Cs₂Rb₄O [I4₁/acd, No. 142], wavelength: 633, thickness: 10 / DFT-PBEsol / redness (a*): 1 / CIELAB yellow-blue coordinate b*: 57 / chroma C*: 57 / total solar absorptance of a smooth, flat surface: 41 % / T_vis (daylight, 10 nm thick film): 93 % / hyperbolic bandwidth: 0.00 eV
SnZnS₂ [R3̄m, No. 166] / DFT-HSE06 / minimum optical phonon frequency ω_min at the Γ point (imaginary modes negative): -91.18 cm^-1
BaMgPtAl [R3m, No. 160] / DFT-r2SCAN / dNN(Pt–Al): 2.57 Å / dNN(Mg–Pt): 2.74 Å / dNN(Ba–Mg): 3.43 Å
kermesite (Sb₂OS₂), electron carriers / HSE06+SOC / thermoelectric power at 600 K and a carrier density of 1e+18 cm⁻³: -598 μV/K / thermoelectric power at 600 K and a carrier density of 1e+19 cm⁻³: -400 μV/K / thermoelectric power at 600 K and a carrier density of 1e+20 cm⁻³: -204 μV/K / thermoelectric power at 600 K and a carrier density of 1e+21 cm⁻³: -25 μV/K
SrAg₂P₂ [I4/mmm, No. 139] / DFT-r2SCAN / strontium 4d density of states at the Fermi energy per eV per strontium atom: 0.35 / silver 4d density of states at the Fermi energy per eV per silver atom: 0.048 / phosphorus 3p density of states at the Fermi energy per eV per phosphorus atom: 0.29
HfSnSi2O7 [C2] / DFT-r2SCAN / VB1–VB2 splitting: 1.74 eV
K2PtSe2 [Immm] / LAK / mean atomic volume: 27.6 Å3/atom
TiOCl₃ [P2₁, No. 4] / r2SCAN+rVV10 / mean atomic volume: 23.9 Å3/atom
antiperovskite Sr₃BiN, (210) facet, outermost layer a half layer of SrBi, subsurface Sr₂N, from the bulk band edges / DFT-HSE06 / CBM depth below vacuum: 1.96 eV
YLu2TaO7 [Cmcm] / DFT-r2SCAN / mean atomic volume: 12.8 Å3/atom
ZrPt₆Cu [P4/mmm, No. 123] / PET-MAD-S 1.6 (machine-learned potential) / elastic modulus C44: 95.36 GPa / ν (Hill average): 0.323 / longitudinal sound speed in the polycrystalline material: 4.011 km/s / transverse acoustic velocity vT in polycrystalline form: 2.051 km/s / Debye temperature derived from elastic moduli: 275.1 K
spherocobaltite (CoCO₃), (101̄4) facet / DFT-r2SCAN / E_vac − E_VBM: 6.04 eV
NaBaTiBiO6 [F-43m], -1% biaxial strain in the (001) plane / evGW0@r2SCAN / calculated energy band gap: 2.93 eV
CrSeS [P6₃mc, No. 186] / r2SCAN+rVV10 / avg. on-site spring constant k of Cr: 240 N/m / avg. on-site spring constant k of Se: 138 N/m / avg. on-site spring constant k of S: 156 N/m
Mg4TeSe3 [R3m], interstitial Se / r2SCAN+rVV10 with HSE06 band edges (remark: further charges may be stable) / emission FWHM at 300 K for hole capture in charge state -1: 0.62 eV
ScZrCoNi [F4̄3m, No. 216] / DFT-r2SCAN / shear modulus μ: 60.6 GPa / Young modulus: 156 GPa / Poisson's ratio: 0.28 / volumetric mass density: 6.54 g/cc / B: 120 GPa / universal anisotropy: 0.00